Formula; Space group; Functional; Conventional cell volume [Å³]; Number of atoms in the cell; Volume per atom [Å³]
Ba5Ti2N6; P-1; DFT (r2SCAN); 522.9; 26; 20.11